Calculated properties

At the r2SCAN+U+rVV10 shifted to the HSE06 gap level, Fe(AsF3)2(AsF6)2 (P21/c) shows a refractive index at long wavelengths of 1.51, an electronic permittivity of 2.27, a refractive index at 589 nm of 1.52, a birefringence at long wavelengths of 0.012, a birefringence at 589 nm of 0.013 and a Abbe number of 56.
According to r2SCAN+U shifted to the HSE06 gap, trigonal ZnMnSnF6 (P-31c, #163) has a refractive index at long wavelengths of 1.66, an electronic permittivity of 2.74, a refractive index at 589 nm of 1.69, a birefringence at long wavelengths of 0.002, a birefringence at 589 nm of 0.001 and a Abbe number of 30.
According to r2SCAN+rVV10 shifted to the HSE06 gap, monoclinic ordered Cs0.6Rb0.4H (C2/m, #12) has a refractive index at long wavelengths of 1.69, an electronic permittivity of 2.87, a refractive index at 589 nm of 1.75, a birefringence at long wavelengths of 0.020, a birefringence at 589 nm of 0.023 and a Abbe number of 14.
At the r2SCAN+rVV10 shifted to the HSE06 gap level, orthorhombic AsOF (Pna2_1, #33) shows a refractive index at long wavelengths of 1.72, an electronic permittivity of 2.95, a refractive index at 589 nm of 1.75, a birefringence at long wavelengths of 0.069, a birefringence at 589 nm of 0.077 and a Abbe number of 37.
At the r2SCAN+rVV10 shifted to the HSE06 gap level, triclinic C32H30CoN2O10 (P-1, #2) shows a refractive index at long wavelengths of 1.66, an electronic permittivity of 2.74, a refractive index at 589 nm of 1.68, a birefringence at long wavelengths of 0.147, a birefringence at 589 nm of 0.160 and a Abbe number of 41.
According to r2SCAN+rVV10 shifted to the HSE06 gap, RbTe3 (C2/m) has a refractive index at long wavelengths of 4.30, an electronic permittivity of 18.5, a birefringence at long wavelengths of 0.972, a birefringence at 589 nm of 3.586 and an onset of direct absorption at 1 per μm of 0.59 eV.
At the r2SCAN+U shifted to the HSE06 gap level, rhombohedral Rb4CeAc3O8 (R-3m, #166) shows a refractive index at long wavelengths of 1.82, an electronic permittivity of 3.31, a refractive index at 589 nm of 1.85, a birefringence at long wavelengths of 0.064, a birefringence at 589 nm of 0.068 and an onset of direct absorption at 1 per μm of 4.14 eV.
At the r2SCAN shifted to the HSE06 gap level, tetragonal Ba2V2OSe2F2 (I4/mmm, #139) shows a refractive index at long wavelengths of 2.19, an electronic permittivity of 4.81, a refractive index at 589 nm of 2.29, a birefringence at long wavelengths of 0.144, a birefringence at 589 nm of 0.195 and an onset of direct absorption at 1 per μm of 3.21 eV.